melt-quenched amorphous tantalum silicon oxide (Ta0.88Si0.12O2.44) | r2SCAN+rVV10 (remark: a learned potential made the glass; this method failed its lab check; its conductivities tend to be low) | κ_AF at 600 K: 0.758 W/(m K)